Simulation summary

[PBEsol] La2Ge2Te7 (space group C2/m): cell volume = 816.7 Å³, number of formula units Z = 2
[PET-OMat-S (machine-learned potential)] Ba2MnB2O6 (space group C2/m) (remark: not the ground state): cell volume (22 atoms) = 299.2 Å³
[PBEsol] Zr2Si (space group I4/mcm): cell volume (Z = 4) = 226.2 Å³, volume per atom = 18.85 Å³
[r²SCAN] Hf17Ge18 (space group P21): cell volume (70 atoms) = 1300 Å³, volume per atom = 18.57 Å³
[r²SCAN] Ba8AgTa7O16N8 (space group P4mm): cell volume = 573.6 Å³, number of formula units Z = 1, volume per atom = 14.34 Å³
[rev-vdW-DF2] MgZrN2 (space group I41/amd): cell volume = 183.0 Å³, number of atoms in the cell = 16, volume per atom = 11.44 Å³
[vdW-DF2] Li4ZnN2 (space group R-3m): cell volume (hexagonal axes, 21 atoms) = 226.0 Å³
[r2SCAN+rVV10] Cs2K2BeP2 (space group R-3m): cell volume (hexagonal axes, 21 atoms) = 754.1 Å³
[PBEsol] MgMn2O4 (space group Cmcm): cell volume = 260.2 Å³, number of atoms in the cell = 28
[revPBE] FeCoMn2 (space group Fm-3m): cell volume = 187.0 Å³, number of formula units Z = 4
[MACE-MPA-0 (machine-learned potential)] In2Ga2P3Sb (space group Cm): cell volume = 415.7 Å³, number of formula units Z = 2
[PW91] B1 InN: cell volume = 104.4 Å³, number of atoms in the cell = 8, volume per atom = 13.05 Å³
[r²SCAN] SnO2 (space group P3221): cell volume = 150.6 Å³, number of formula units Z = 3
[r2SCAN+rVV10] MgSc2TaS6 (space group C2/m): cell volume = 1616 Å³, number of formula units Z = 8
[B3LYP+SOC] CsCuC2 (space group P4/mmm): cell volume (4 atoms) = 121.0 Å³, volume per atom = 30.24 Å³
[LDA] MgTlI3 (space group P21/m): cell volume = 342.4 Å³, number of formula units Z = 2
[vdW-DF-cx] ReRh2 (space group Cmcm): cell volume (12 atoms) = 165.5 Å³
[r2SCAN+rVV10] BaHfP2 (space group C2/m): cell volume = 194.2 Å³, number of atoms in the cell = 8
[r2SCAN+rVV10] UVC2 (space group Pnma): cell volume (16 atoms) = 189.0 Å³, volume per atom = 11.81 Å³
[PBE+D3(BJ)] LiAgGe (space group P63/mmc): cell volume (6 atoms) = 97.72 Å³
[MS-PBEl] GaAl2N3 (space group P3m1): cell volume (6 atoms) = 65.18 Å³
[AM05] MgZn2O3 (space group C2221): cell volume (Z = 4) = 287.3 Å³
[r²SCAN] Co3P (space group Pnma): cell volume = 172.6 Å³, number of atoms in the cell = 16
[PET-MAD-S 1.6+D3(BJ) (machine-learned potential)] Na2AlGaP2H2 (space group Cm): cell volume (32 atoms) = 537.8 Å³, volume per atom = 16.81 Å³
[PBEsol] HgGe2SnS4 (space group Cmmm): cell volume (16 atoms) = 329.2 Å³
[r²SCAN] NaRa2ReO6 (space group Fm-3m): cell volume = 599.6 Å³, number of formula units Z = 4
[r²SCAN] CeCoAl4Si2 (space group P4/mmm): cell volume = 135.9 Å³, number of atoms in the cell = 8, volume per atom = 16.99 Å³
[PBEsol] ZrRuSi2 (space group Pmc21): cell volume (Z = 2) = 124.4 Å³
[PET-OMAD-S (machine-learned potential)] rutile-type CaBr2: cell volume = 196.0 Å³, number of formula units Z = 2, volume per atom = 32.67 Å³
[PBEsol] Ca3PCl3 (space group Pm-3m): cell volume = 178.0 Å³, number of atoms in the cell = 7, volume per atom = 25.43 Å³
[r²SCAN] WC-type HfN: cell volume = 23.64 Å³, number of atoms in the cell = 2
[PET-OMat-S (machine-learned potential)] Mn2FeNi (space group Cmmm): cell volume (Z = 2) = 85.79 Å³